Within HSE06, Pb2CdBr6 (P-3) is found to have a theoretical band gap Eg of 3.9 eV.